Computed values

compound; space group; method; remark; net magnetic moment [μB per formula unit]
LaCuTa2O7Cl; P4/mmm; HSE12s; other calculations of this phase find no net moment; 1.00
Mg4TiN4; P-1, no. 2; r²SCAN; -; 0.00
BaBe4O5; C2/m; r²SCAN; -; 0.00
Rb2CoMnCl6; R-3m, no. 166; r²SCAN+U; -; 2.0
BaY2S4; Pnma, no. 62; r²SCAN; -; 0.00
CrMnO4; Cmmm; GGA-PBE; other calculations of this phase find no net moment; 0.97
CrFeP2; P21/m; r²SCAN; -; 0.00
Na2Pb3UTe6; C2/m, no. 12; r²SCAN+rVV10; -; 0.00
SmMnSi; P4/nmm; r²SCAN; "doubtful: it relaxed to a cell whose proportions differ from the given one's by over 8%; other calculations of this phase find no net moment"; 10.11
Hf2Au3; I4/mmm; r²SCAN+rVV10; -; 0.00
Sc3PbS; Pnma, no. 62; r²SCAN; -; 0.00
Ca5MgP4; Pnma, no. 62; r²SCAN+rVV10; -; 0.00